Formula, Space group, Case, Method, Remark, Result
CrO6RbRe, C2, -, HSE06, -, sizes of the largest moments within atomic spheres (Cr) 1.71 μB
AlTaO4, Cmmm, -, HSE06, -, calculated least direct gap 3.49 eV; calculated band gap with spin-orbit coupling 3.50 eV
silver aluminium selenide, P-4m2, free holes, r2SCAN+SOC, -, Seebeck coefficient at 300 K (doping 1e+18 per cm³) 567 μV/K; Seebeck coefficient at 300 K (doping 1e+19 per cm³) 377 μV/K; Seebeck coefficient at 300 K (doping 1e+20 per cm³) 221 μV/K; Seebeck coefficient at 300 K (doping 1e+21 per cm³) 109 μV/K
Ge3PSc8Se4, R-3m, -, r²SCAN, -, resistivity times mean free path along worst axis 37.5 ×10⁻¹⁶ Ω m²
ordered Hf0.75Ti0.25TaSi, Amm2, +2% (001) biaxial strain, r2SCAN+SOC, -, density of states within about 0.4 eV of the Fermi level 0.517 states/eV per atom
MoCo4Ni3, I4/mmm, at 6 GPa, PBEsol, -, net magnetic moment 0.57 μB per atom
GeLa2N, Cmcm, -, r²SCAN, -, nearest neighbours (La–N) 2.35 Å; nearest neighbours (Ge–Ge) 2.56 Å
CdCrMnS4, Imma, -, r²SCAN, -, nearest neighbours (Cr–S) 2.42 Å; nearest neighbours (Mn–S) 2.44 Å; nearest neighbours (Cd–S) 2.50 Å
AgCuO2, P2_1/c, "(001) face, 9.6 Å thick film", HISS+SOC, -, calculated band gap 0.00 eV
InLaTe2, Amm2, free holes, r2SCAN+SOC, "The undoped crystal's own electrons and holes change the coefficient by 10 μV/K or more up to 10¹⁹ per cm³ at 600 K and up to 10²⁰ at 900 K, and the second set's often at heavier doping and lower temperature too. Those values, of which some even have their sign reversed, hang on the gap, and on giving electrons and holes the same relaxation time. r2SCAN usually makes a gap too narrow. HSE06 gives these bands a gap of 0.41 eV", highest power factor over relaxation time (300 K) 7.3 ×10¹⁰ W/(m K² s); highest power factor over relaxation time (600 K) 26 ×10¹⁰ W/(m K² s); highest power factor over relaxation time (900 K) 51 ×10¹⁰ W/(m K² s)
cubic B7BrCu3O13 boracite, -, -, r2SCAN and HSE06, -, strongest infrared line 979 cm-1; strongest infrared line's intensity 7795 km/mol; total infrared intensity 21851 km/mol; highest polar longitudinal frequency 1275 cm-1
PtPdTe3Se, P3m1, -, PBEsol, -, lattice constant a 3.983 Å; lattice constant c 9.974 Å; density 9.251 g/cm³; mean distance to the nearest neighbour 2.649 Å